Formula  Symmetry  Functional  Remark  Result
RbTiO(NO3)3  P21  r²SCAN+rVV10  -  total magnetic moment per formula unit 0.00 μB
Hf2VSe4Te2  P3m1  optPBE-vdW  another spin order may be lower  net magnetic moment 0.95 μB per formula unit
Co2 Pd1 Te6  P-31m  r²SCAN+rVV10  -  net magnetic moment 0.00 μB/formula unit
Ba2 Be1 N2 O2 Si1  C2/m  r²SCAN+rVV10  -  total magnetic moment 0.00 μB per formula unit
Ba1 O2 Sr1  Fd-3m  r²SCAN+rVV10  -  total magnetic moment 0.00 μB per formula unit
NiSnO3  R-3  PBE  other calculations of this phase find no net moment  magnetic moment 2.0 μB per formula unit
Lu1 O6 Sb1 Sr2  R-3  HSE06  -  total spin moment per formula unit 0.00 μB
Sr2TaReO6  Fm-3m  r2SCAN  -  total magnetic moment 2.0 μB per formula unit
2H-LiNbSe2  -  r2SCAN  -  net moment 0.00 μB/formula unit
F4 Li1 Mn1  P2_1/c  HSEsol  other calculations of this phase find no net moment  magnetic moment 4.00 μB per formula unit
Co2 Nb1 Si2  I4/mmm  PBE  -  magnetic moment 0.00 μB per formula unit
Fe1 Ga1 Pt1 Rh1  I-4m2  r2SCAN  -  total spin moment 4.05 μB/formula unit
Au3Sb2F18  P21/c  r²SCAN+rVV10  -  magnetic moment 0.00 μB per formula unit
Al3 B1 C1  P6_3/mmc  r²SCAN+rVV10  -  magnetic moment per formula unit 0.00 μB
Fe2 In1  P-3m1  r2SCAN  another spin order may be lower  total magnetic moment per formula unit 5.17 μB
Cs1 Ni1 O2  I-42d  PBE+U  -  net moment 0.00 μB/formula unit